Calculated properties

crystal; space group; system; theory; remark; energy change ΔE on forming the pair from isolated defects [eV]
Ge14Sb2Se19; R3; far pair; rVV10; doubtful: the cells may differ in a second way, such as a distortion that only some of them made, so their differences needn't come from the stated change; -0.517
Co7PdMn4Ga4; Amm2; middle pair; PET-OMat-S (machine-learned potential); -; -0.054
La2Nb25C27; R-3m; large pair separation; r2SCAN+D3(BJ)-ATM+SOC; doubtful: it includes the strain energy of another functional's geometry; -0.314
W2Mo2Si6GeC9; Pm; close pair; r2SCAN meta-GGA; doubtful: the cell's symmetry or starting geometry may have kept it from a lower structure; -1.049